Calculated properties

DFT-r2SCAN predicts that SnPbGe<sub>3</sub>Si<sub>3</sub> (#6) has a cell volume (Z = 1) of 199.5 Å³.
r2SCAN+SOC gives HfTaSi (#46) a conventional cell volume (12 atoms) of 205.2 Å³ and a volume per atom of 17.10 Å³.